Calculated properties

Q: What does HSE06 + spin-orbit coupling give for negative charge carriers (e⁻) in AgSnVO5 in C2/c, no. 15?
A: The S at carrier concentration 1e+18 cm⁻³ and T = 300 K is -517 uV/K, the S at carrier concentration 1e+19 cm⁻³ and T = 300 K is -320 uV/K, the S at carrier concentration 1e+20 cm⁻³ and T = 300 K is -141 uV/K and the S at carrier concentration 1e+21 cm⁻³ and T = 300 K is -37 uV/K.

Task: estimate the HSE06 + spin-orbit coupling result for holes in the valence band of ZnSn2O5 in Cmcm, no. 63.
Answer: S at carrier concentration 1e+18 cm⁻³ and T = 300 K 690 uV/K, S at carrier concentration 1e+19 cm⁻³ and T = 300 K 491 uV/K and S at carrier concentration 1e+20 cm⁻³ and T = 300 K 295 uV/K

Task: estimate the HSE06 + spin-orbit coupling result for negative charge carriers (e⁻) in CaLa2S2F4 in I4/mmm, no. 139.
Answer: S at carrier concentration 1e+18 cm⁻³ and T = 300 K -431 uV/K, S at carrier concentration 1e+19 cm⁻³ and T = 300 K -239 uV/K and S at carrier concentration 1e+20 cm⁻³ and T = 300 K -86 uV/K

Q: What does r2SCAN + spin-orbit coupling give for negative charge carriers (e⁻) in Ba2Ge in Pnma, no. 62 (remark: The undoped crystal's own electrons and holes change the coefficient by 10 μV/K or more up to 10¹⁸ per cm³ at 300 K, up to 10¹⁹ at 600 K and up to 10²⁰ at 900 K, and the second set's often at heavier doping and lower temperature too. Those values hang on the gap, and on giving electrons and holes the same relaxation time. r2SCAN usually makes a gap too narrow. HSE06 gives these bands a gap of 0.33 eV)?
A: The S at carrier concentration 1e+18 cm⁻³ and T = 300 K is -318 uV/K, the S at carrier concentration 1e+19 cm⁻³ and T = 300 K is -170 uV/K and the S at carrier concentration 1e+20 cm⁻³ and T = 300 K is -59 uV/K.

Q: What does HSE06 + spin-orbit coupling give for holes in La2Si2O7 in C2/m?
A: The S at carrier concentration 1e+18 cm⁻³ and T = 300 K is 662 uV/K, the S at carrier concentration 1e+19 cm⁻³ and T = 300 K is 464 uV/K, the S at carrier concentration 1e+20 cm⁻³ and T = 300 K is 272 uV/K and the S at carrier concentration 1e+21 cm⁻³ and T = 300 K is 115 uV/K.

Task: estimate the r2SCAN + spin-orbit coupling result for holes in the valence band of terbium phosphide in Fm-3m, no. 225 (remark: The undoped crystal's own electrons and holes change the coefficient by 10 μV/K or more up to 10²⁰ per cm³ at 300 K, up to 10²¹ at 600 K and up to 10²¹ at 900 K, and the second set's often at heavier doping and lower temperature too. Those values, of which some even have their sign reversed, hang on the overlap, and on giving electrons and holes the same relaxation time. r2SCAN can close a real gap. In the DFT code and without spin-orbit coupling, HSE06 gives these bands no gap).
Answer: S at carrier concentration 1e+18 cm⁻³ and T = 300 K -4 uV/K, S at carrier concentration 1e+19 cm⁻³ and T = 300 K -4 uV/K, S at carrier concentration 1e+20 cm⁻³ and T = 300 K -3 uV/K and S at carrier concentration 1e+21 cm⁻³ and T = 300 K 11 uV/K

Task: estimate the HSE06 + spin-orbit coupling result for negative charge carriers (e⁻) in lutetium pyrosilicate in P21/c, no. 14.
Answer: S at carrier concentration 1e+18 cm⁻³ and T = 300 K -392 uV/K, S at carrier concentration 1e+19 cm⁻³ and T = 300 K -203 uV/K and S at carrier concentration 1e+20 cm⁻³ and T = 300 K -63 uV/K

Q: What does HSE06 + spin-orbit coupling give for negative charge carriers (e⁻) in half-Heusler zirconium nickel tin?
A: The S at carrier concentration 1e+18 cm⁻³ and T = 300 K is -522 uV/K, the S at carrier concentration 1e+19 cm⁻³ and T = 300 K is -325 uV/K, the S at carrier concentration 1e+20 cm⁻³ and T = 300 K is -143 uV/K and the S at carrier concentration 1e+21 cm⁻³ and T = 300 K is -38 uV/K.